DFT results

BaCa2MgSi2O8 (P-3, trigonal), O vacancy, 6g site at (0.12, 0.35, 0.68)
functional: DD-RSH-CAM
remark: further charges may be stable
trap level E_t − E_v (+2/0): 4.93 eV
trap depth E_c − E_t (+2/0): 3.88 eV
trap level E_t − E_v (0/-2): 8.04 eV
trap depth E_c − E_t (0/-2): 0.77 eV

Bi25GaO39 (P1, triclinic), Ga interstitial
functional: HSE
trap level E_t − E_v (+3/+1): 2.16 eV
trap depth E_c − E_t (+3/+1): 1.26 eV

BiO(NO3) (Pcca), O vacancy, site 4d at 0.25 0 0.01
functional: r2SCAN+rVV10 with HSE06 band edges
remark: further charges may be stable
trap level E_t − E_v (+2/0): 2.62 eV
trap depth E_c − E_t (+2/0): 1.47 eV

orthorhombic lutetium molybdate, O vacancy, Wyckoff position 8d at (0.24, 0.32, 0.48)
functional: DD-RSH-CAM
trap level E_t − E_v (+2/+1): 4.91 eV
trap depth E_c − E_t (+2/+1): 3.02 eV
trap level E_t − E_v (+1/0): 5.41 eV
trap depth E_c − E_t (+1/0): 2.52 eV
trap level E_t − E_v (0/-1): 7.86 eV
trap depth E_c − E_t (0/-1): 0.07 eV